Computed values

## CaCuP in P6$_{3}$/mmc
PW91 results
remark: doubtful: it includes the strain energy of another functional's geometry
enthalpy of formation: -0.90 eV per atom